- Li4Br3Cl [Pm-3m]: TPSS (remark: doubtful: it includes the strain energy of another functional's geometry) alloy formation enthalpy from the Fm-3m parent compounds LiCl and LiBr 11.20 meV per atom
- Li4BrCl3 [Pm-3m]: TPSS (remark: doubtful: it includes the strain energy of another functional's geometry) alloy formation enthalpy from the Fm-3m parent compounds LiCl and LiBr 12.59 meV per atom